| compound | symmetry | theory | result |
|---|---|---|---|
| rhombohedral CsMo₆Se₇ | #148 | r2SCAN | net moment per formula unit 0.00 μB |
| Co4N | Pm-3m | vdW-DF2 | total spin moment per formula unit 6.28 μB |